{"formula": "monoclinic C17H11IN6", "sg": "No. 9", "xc": "r²SCAN+rVV10", "calculated band gap E_g [eV]": 1.49}
{"formula": "trigonal Ba-Au-Ga compound Ba2Au6Ga", "sg": "No. 164", "xc": "r²SCAN", "calculated band gap with SOC [eV]": 0.00}